Calculated properties

| Formula | Symmetry | Functional | Volume of the conventional unit cell (hexagonal axes) [Å³] | Number of formula units Z | Volume per atom [Å³] |
|---|---|---|---|---|---|
| rhombohedral LaCuS<sub>3</sub> | R-3c, rhombohedral | DFT (PBEsol) | 563.0 | 6 | 18.77 |